Simulation summary

| Compound | Space group | System | Theory | Result | lab value |
|---|---|---|---|---|---|
| manganese tribromide | R-3c, no. 167 | - | r2SCAN+rVV10 | density 4.79 g/cm³; cohesive energy 2.84 eV/atom; states at Fermi level 0.294 per eV per atom | - |
| LaZn2Al2 | I4/mmm, no. 139 | - | r2SCAN | density 5.44 g/cm³; energy above competing phases -36 meV/atom; cohesive energy 3.32 eV/atom; states at Fermi level 0.30 per eV per atom | - |
| TiMnSi | Pnma, no. 62 | - | r2SCAN | density 5.12 g/cm³; energy above competing phases 13 meV/atom; cohesive energy 4.85 eV/atom; states at Fermi level 0.21 per eV per atom | - |
| Tb2HgTl3 | Cmmm, no. 65 | - | r2SCAN | density 11.94 g/cm³; states at Fermi level 0.552 per eV per atom | - |
| TlCu3S2 | C2/m, no. 12 | - | r2SCAN | density 7.07 g/cm³; energy above competing phases 2 meV/atom; cohesive energy 3.57 eV/atom | - |
| V2InN | P63/mmc | no spin | r2SCAN | density 7.19 g/cm³; cohesive energy 4.83 eV/atom; states at Fermi level 0.57 per eV per atom | - |
| Fe3CoN | Pm-3m, no. 221 | - | r2SCAN | density 7.45 g/cm³; energy above competing phases 133 meV/atom; cohesive energy 4.72 eV/atom; states at Fermi level 0.96 per eV per atom | - |
| HfZr2NbN4 | I-4m2, no. 119 | - | PBEsol | density 9.315 g/cm³; mean distance to the nearest neighbour 2.239 Å; lattice constant a 4.496 Å; lattice constant c 8.992 Å; mean distance from the Nb site to its 6 nearest neighbours 2.248 Å | - |
| BaIr2B2 | I4/mmm, no. 139 | - | PBE | density 10.07 g/cm³; energy above competing phases -38 meV/atom; cohesive energy 6.32 eV/atom; states at Fermi level 0.25 per eV per atom | - |
| KMnTe2 | I-4m2, no. 119 | - | r2SCANh | density 4.23 g/cm³ | - |
| In2SiF6 | Fm-3m, no. 225 | - | r2SCAN+rVV10 | density 4.26 g/cm³; energy above competing phases 27 meV/atom; cohesive energy 4.47 eV/atom | - |
| As2PoTe2 | Pnma, no. 62 | - | r2SCAN+rVV10 | density 6.45 g/cm³; energy above competing phases 77 meV/atom; cohesive energy 2.65 eV/atom | - |
| ThPd2Ge2 | I4/mmm, no. 139 | - | r2SCAN | density 10.35 g/cm³; energy above competing phases -49 meV/atom; cohesive energy 5.22 eV/atom; states at Fermi level 0.42 per eV per atom | - |
| GaSi4P | P3m1, no. 156 | - | r2SCAN+rVV10 | density 2.93 g/cm³; energy above competing phases 22 meV/atom; cohesive energy 4.46 eV/atom | - |
| CuMnO2 | P42/mmc | - | r2SCAN+U | density 5.20 g/cm³; energy above competing phases 169 meV/atom | CuMnO2 (crednerite, C2/m): density 5380 kg/m³, or 5.38 g/cm³ |
| Ru4Pt4Sb | Cmmm, no. 65 | - | r2SCAN | density 15.19 g/cm³; energy above competing phases 38 meV/atom; cohesive energy 5.70 eV/atom; states at Fermi level 0.66 per eV per atom | - |